When EuSe<sub>2</sub> [#140] is calculated with HSE06+D3, the net moment is 7.00 μB per formula unit.

We ran r2SCAN+U on CoF2 [Fm-3m] and found that its net moment is 0.00 μB per formula unit.

When RhPt2Ni5 [I4/mmm] is calculated with r2SCAN+rVV10 (remark: another spin order may be lower), the net moment is 5.73 μB per formula unit.

When Ba<sub>3</sub>Mn<sub>2</sub>O<sub>5</sub> [#71] is calculated with DFT-PBEsol (remark: another spin order may be lower), the net moment is 6.86 μB per formula unit.